DFT results

LiNdTi2O6 (space group Pmc2_1, #26) by r²SCAN (remark: 4f levels left out) → Ps 68.1 μC/cm2, upper limit of the energy barrier to polarisation reversal 34.6 meV per atom, upper limit on the depth of the polar energy well 34.6 meV per atom, upper limit of the intrinsic coercive field 11.2 MV/cm, total-energy difference E(nonpolar reference) − E(polar) 34.6 meV per atom